DFT results

At the r2SCAN+rVV10 level, thallium neptunium bromide (TlNpBr₅) (space group C2/c, #15) shows a magnetic moment of 0.00 Bohr magnetons per atom.
According to r2SCAN+U, CrF₄Sb (space group Pmn2₁, #31) has a magnetic moment of 0.00 Bohr magnetons per atom.